Computed values

We ran r2SCAN, harmonic on PdBe (Pnma) and found that its ratio of the lowest phonon gap's upper edge to its lower (1 if there is no gap) by r2SCAN is 1.76, its zero-point energy by r2SCAN is 55.4 meV per atom and its vibrational entropy at 298 K by r2SCAN is 46.6 J/(mol K).

We ran r2SCAN+rVV10, harmonic on titanium cadmium nitride (Ti4Cd2N) (Fd-3m) and found that its ratio of the lowest phonon gap's upper edge to its lower (1 if there is no gap) by r2SCAN is 1.03, its zero-point energy by r2SCAN is 41.2 meV per atom and its vibrational entropy at 298 K by r2SCAN is 196.7 J/(mol K).

We ran r2SCAN, harmonic on intermetallic YBe2 (Fd-3m) and found that its ratio of the lowest phonon gap's upper edge to its lower (1 if there is no gap) by r2SCAN is 1.26, its zero-point energy by r2SCAN is 50.4 meV per atom and its vibrational entropy at 298 K by r2SCAN is 71.4 J/(mol K).

When intermetallic La8Rh5Cu (I-4) is calculated with r2SCAN, harmonic, the ratio of the lowest phonon gap's upper edge to its lower (1 if there is no gap) by r2SCAN is 1, the zero-point energy by r2SCAN is 15.2 meV per atom and the vibrational entropy at 298 K by r2SCAN is 701 J/(mol K).